Ti4GePN2 (P-6m2)
functional: r2SCAN+rVV10
unit-cell volume: 99.52 Å³
number of formula units Z: 1